First-principles data

Compound  Symmetry  experiment  Method  Remark  Formation energy [eV/atom]
KCu2SbSe4  I-42m  -  DFT-r2SCAN  -  -0.4
In6Se5  C2/m  -  AM05  doubtful: it includes the strain energy of another functional's geometry  -0.3
D019 titanium trialuminide  -  TiAl3 (I4/mmm): formation enthalpy -34 kcal/mol  DFT-HSE06  doubtful: it includes the strain energy of another functional's geometry  -0.4
SrCdMn2F8  Cmmm  -  r2SCAN+U  -  -3.1
MgZr3Bi2  P-4m2  -  r2SCAN+rVV10  -  -0.3
TiV3C3  R3m  -  rMS-RPBEl  doubtful: it includes the strain energy of another functional's geometry  -0.5
Ni2Cu7Be8Pb  P4/nmm  -  DFT-r2SCAN  -  -0.1
InSb2Se4Br  C2/m  -  r2SCAN+D4  -  -0.5
lanthanum oxide bromide  P4/nmm  -  DFT-r2SCAN  -  -3.3
RbKPb2S3  Cm  -  DFT-PBEsol  -  -0.8
VTcSi4  P21/m  -  DFT-r2SCAN  -  -0.5
Pt5Ag3  R-3m  -  DFT-r2SCAN  -  0.0
V4W3Mn  P4/mmm  -  r2SCAN+rVV10  -  -0.1
Rb2TlFeCl6  R-3m  -  r2SCAN+U+rVV10  -  -1.6
Mn2PdB  Cmcm  -  DFT-r2SCAN  -  -0.2
MgMn2Ga2  P4/mbm  -  DFT-r2SCAN  -  -0.2